Simulation summary

| compound | symmetry | method | result |
|---|---|---|---|
| Sn4SiC5 | R3m | r2SCAN+rVV10 | volume of the unit cell (hexagonal axes) 488.3 Å³; number of formula units Z 3; volume per atom 16.28 Å³ |
| niobium ruthenium phosphide (NbRuP) | F-43m, #216 | PET-OMat-S+D3(BJ) (machine-learned potential) | unit cell volume (12 atoms) 195.3 Å³; volume per atom 16.28 Å³ |
| Y4CoSn8 intermetallic | Pmm2, #25 | r²SCAN | volume of the unit cell 324.6 Å³; number of atoms in the cell 13 |
| Sc6Ru2LiAg3 intermetallic | I4mm, #107 | PET-OMat-S (machine-learned potential) | unit-cell volume (24 atoms) 456.8 Å³ |